Calculated properties

Within WC, AgGaSiSe4 (I-4, tetragonal) is found to have a unit cell volume (14 atoms) of 343.0 Å³.
Within HSE06 hybrid DFT, ordered In0.5Ga0.5AsO4 (Immm, orthorhombic) is found to have a unit cell volume (24 atoms) of 246.1 Å³.
Mg4Ni3Ga2O10 (C2/m) was studied in HSE06 hybrid DFT, where its unit cell volume equals 362.1 Å³, its number of atoms in the cell equals 38 and its volume per atom equals 9.530 Å³.
K2PaF7 (C2/c) was studied in r2SCAN meta-GGA, where its unit cell volume (Z = 4) equals 610.4 Å³.
Within DFT (PBE), FePt2Ni (Pmmm, orthorhombic) is found to have a unit cell volume of 54.76 Å³ and a number of formula units Z of 1.
Within r²SCAN+rVV10, KLiTiI6 (P312, trigonal) is found to have a unit cell volume of 346.0 Å³ and a number of atoms in the cell of 9.
Within PET-OMat-S (machine-learned potential), MnFe7 (I4/mmm, tetragonal) is found to have a unit cell volume of 180.8 Å³ and a number of formula units Z of 2.
Within DFT (PBEsol), SnGe3Se4 (Cm, monoclinic) is found to have a unit cell volume of 367.0 Å³ and a number of formula units Z of 2.
Within r²SCAN+D3, BaY2ZnO5 (Pnma) is found to have a unit cell volume (Z = 4) of 492.8 Å³ and a volume per atom of 13.69 Å³.
Within r²SCAN+U, Eu2Mo3O12 (Pba2) is found to have a unit cell volume of 1180 Å³ and a number of formula units Z of 4.
In4BP5 (R3m, rhombohedral) was studied in DFT-LDA, where its unit cell volume (hexagonal axes) equals 670.2 Å³, its number of formula units Z equals 3 and its volume per atom equals 22.34 Å³.
LaPdCuZn (R3m, rhombohedral) was studied in DFT (PBEsol), where its unit cell volume (hexagonal axes, Z = 3) equals 232.7 Å³.
TiCoAuAl (F-43m, cubic) was studied in r2SCAN meta-GGA, where its unit cell volume equals 236.0 Å³ and its number of formula units Z equals 4.
Within DFT (PBEsol), BaSrS2O8 (P-3m1) is found to have a unit cell volume of 200.3 Å³ and a number of atoms in the cell of 12.
ordered InP0.4As0.2Sb0.4 (Cm, monoclinic) was studied in PET-OMat-S (machine-learned potential), where its unit cell volume equals 617.1 Å³ and its number of atoms in the cell equals 20.
RbSn3 (P6_3/mmc, hexagonal) was studied in r2SCAN meta-GGA, where its unit cell volume (Z = 2) equals 293.8 Å³.
W5Mo2 (Fmmm, orthorhombic) was studied in DFT (PBEsol), where its unit cell volume (Z = 4) equals 436.5 Å³.
Within DFT (PBE), Ru4GeSi3 (R3) is found to have a unit cell volume (hexagonal axes) of 326.9 Å³ and a number of formula units Z of 3.
Within r2SCAN meta-GGA, EuAu (Cmcm, orthorhombic) is found to have a unit cell volume of 216.0 Å³ and a number of formula units Z of 4.
Nb2VS4 (Pbcn, orthorhombic) was studied in r²SCAN+rVV10, where its unit cell volume (Z = 4) equals 476.6 Å³.
Co2ZnSi (Cmmm, orthorhombic) was studied in SevenNet-0 (machine-learned potential), where its unit cell volume (8 atoms) equals 90.92 Å³.
Within OFR2, IrPt3 (Pmmm, orthorhombic) is found to have a unit cell volume (4 atoms) of 59.46 Å³.
YScZn6 (P4/mmm, tetragonal) was studied in DFT (PBEsol), where its unit cell volume (8 atoms) equals 130.3 Å³.
Hf2TiN3 (P-3m1, trigonal) was studied in DFT-LDA, where its unit cell volume equals 62.39 Å³ and its number of atoms in the cell equals 6.